DFT results

CuNiAlB2 [Cmmm], 1 + 1 superlattice
functional: r²SCAN
mean distance from Cu to its 6 nearest neighbours: 2.357 Å